{"compound": "monoclinic Mg₁₁PdY", "space_group": "C2/m", "method": "r²SCAN", "elastic stiffness C11 [GPa]": 90.6, "elastic stiffness C12 [GPa]": 25.0, "elastic stiffness C13 [GPa]": 22.2, "elastic stiffness C22 [GPa]": 76.5, "elastic stiffness C23 [GPa]": 40.4, "elastic stiffness C33 [GPa]": 81.2}